First-principles data

We ran LDA on PtZrSe$_2$Te$_2$ (P3m1) (uniaxial strain ∥ [11$\bar{2}$0]: +1.5%, transverse dimensions constant) and found that its density of electronic states g(E) within roughly 0.2 eV on either side of the Fermi level is 0.234 states/eV per atom.
When CuLaO$_3$ (R$\bar{3}$c) (+1% uniaxial deformation along [11$\bar{2}$0]) is calculated with r2SCAN, the density of electronic states g(E) within roughly 0.2 eV on either side of the Fermi level is 0.249 states/eV per atom, the strain energy per atom is 0.468 meV atom⁻¹ and the stress along the uniaxial loading direction (positive for tension) is 1.373 GPa.